Computed values

When a Ba vacancy in tetragonal Ba2ScO3F (I4mm, #107) (at (0, 0, 0), Wyckoff 2a) is calculated with r2SCAN with HSE06 band edges, the emission width at 300 K (electron capture at charge -1) is 0.57 eV.

When a substitutional Fe impurity at the Zr site in orthorhombic perovskite CaZrO3 is calculated with hybrid DFT (HSE06), the emission width at 300 K (hole capture at charge -2) is 0.73 eV.